DFT results

r2SCAN predicts that α-Bi has a unit cell volume (hexagonal axes) of 219.8 Å³, a number of atoms in the cell of 6 and a volume per atom of 36.63 Å³. PBEsol predicts that SrSiSO2 [P4/mmm] has a unit cell volume (5 atoms) of 65.41 Å³ and a volume per atom of 13.08 Å³. PBEsol gives Sr2TiSnO6 [P4/mcc] a unit cell volume of 249.8 Å³ and a number of atoms in the cell of 20. WC gives cotunnite-type PbBr2 a unit cell volume (Z = 4) of 359.2 Å³.